Simulation summary

YAs on Ge(001) by r2SCAN with HSE06 band edges (remark: this method failed its lab check) => electron barrier 0.31 eV, hole barrier 0.34 eV
LaCdTl [P63/mmc] by DFT (r2SCAN) (remark: metallic, and in good metals electrons carry most of the heat) => bulk over shear modulus 1.61, longitudinal sound speed 3.31 km/s, transverse sound speed 1.93 km/s, mean sound speed 2.14 km/s, Debye temperature 209 K, minimum lattice thermal conductivity 0.43 W/(m K)
AgZn2GaTe4 [I-42m] by r2SCAN+rVV10 => volume 29.1 Å³/atom
Mg3RuPd2Sn3 [P-62m] by DFT (r2SCAN) => width of hyperbolic range 0.00 eV, mean interband ε2 from 800 to 2500 nm 34
ZrCo3Al2 [P4/mmm] by DFT (r2SCAN) => quadrupole coupling size (Al) 1.90 MHz, highest NQR line (Al) 0.565 MHz
YAgP2S6 [P-31c] by r2SCAN and r2SCAN+rVV10 => electronic permittivity 5.54, ionic permittivity 3.84, refractive index 2.35, birefringence 0.406, reflectance below the gap 0.163, electronic polarisability 32.2 Å³ per formula unit
AgVO3·H2O [Pnma] by r2SCAN+rVV10 => electrons per atom (filled shells, Ag 4d) 9.8, band centre from the valence band top (filled shells, Ag 4d) -1.51 eV, electrons per atom (filled shells, V 3d) 2.9, band centre from the valence band top (filled shells, V 3d) -4.05 eV, electrons per atom (filled shells, O 2p) 4.8, band centre from the valence band top (filled shells, O 2p) -3.49 eV
Rb2PaNp2S6 [C2/m] by r2SCAN+rVV10 => formation energy -1.92 eV/atom
BaMgZn2F8 [P-1], valence-band holes by HSE06 + SOC => highest power factor over relaxation time (300 K) 18 ×10¹⁰ W/(m K² s), highest power factor over relaxation time (600 K) 31 ×10¹⁰ W/(m K² s), highest power factor over relaxation time (900 K) 34 ×10¹⁰ W/(m K² s)
BaCdO2 [P3121] by MACE-MPA-0+D3(BJ) (machine-learned potential) => bulk modulus 72 GPa
RuSbO4 [P21/c], 121Sb Mössbauer spectroscopy by DFT (r2SCAN) => isomer shift against InSb (Sb) 6.04 mm/s, quadrupole coupling (Sb) 3.60 mm/s, field gradient Vzz (Sb) -8.20 ×10²¹ V/m², field gradient's asymmetry (Sb) 0.18
V5S8 [C2/m], (11-1) surface, ending in S over S and V, from the bulk band edges by DFT (r2SCAN) => surface ionization energy 5.56 eV
Zr2TiZn [P4/mmm] by DFT (r2SCAN) => elastic constant (C11) 143 GPa, elastic constant (C12) 63.0 GPa, elastic constant (C13) 78.7 GPa, elastic constant (C33) 142 GPa, elastic constant (C44) 67.9 GPa, elastic constant (C66) 45.3 GPa
Mg4Cu [I4/m] by DFT (r2SCAN) => formation energy -0.01 eV/atom
ordered Mg0.25Cd0.25Zn0.5S [I-42m], valence-band holes by r2SCAN + SOC => highest power factor over relaxation time (300 K) 19 ×10¹⁰ W/(m K² s), highest power factor over relaxation time (600 K) 53 ×10¹⁰ W/(m K² s), highest power factor over relaxation time (900 K) 84 ×10¹⁰ W/(m K² s)
K5CaTaP4 [Cc] by r2SCAN+rVV10 shifted to the HSE06 gap => refractive index at 589 nm (along b) 2.72, refractive index at 589 nm (at 29° from c) 2.79, refractive index at 589 nm (at 25° from a) 2.83